Q: What does r²SCAN give for tetragonal ordered BeGe$_{0.5}$Si$_{0.5}$P$_2$ (I$\bar{4}$)?
A: The mass per unit volume is 2.95 g/cm³, the signed distance to the hull of all other phases (positive above) is 0 meV atom⁻¹ and the cohesive energy E$_c$ is 4.11 eV atom⁻¹.